Computed values

[r²SCAN] Cu4NiSi2S7 [P1, No. 1]: shear modulus = 39.2 GPa, Young's modulus = 102 GPa, Poisson ratio = 0.31, density = 4.05 g/cm³, hydrostatic bulk modulus = 88.3 GPa, universal anisotropy index = 0.80
[r²SCAN] MoAlGe [Fdd2]: shear modulus = 108 GPa, Young's modulus = 269 GPa
[r²SCAN] NaPdPS4 [I4/mcm]: shear modulus = 13.3 GPa, Young's modulus = 33.6 GPa, Poisson ratio = 0.26, density = 2.87 g/cm³, hydrostatic bulk modulus = 18.2 GPa, universal anisotropy index = 4.3
[r²SCAN] Nb6FeRh [Pm-3, No. 200]: shear modulus = 82.7 GPa, Young's modulus = 217 GPa, Poisson ratio = 0.31, density = 8.82 g/cm³, hydrostatic bulk modulus = 193 GPa, universal anisotropy index = 0.68